Formula, Space group, Theory, Bulk modulus [GPa]
In5Ga2Sn, P-1, DFT (r2SCAN), 44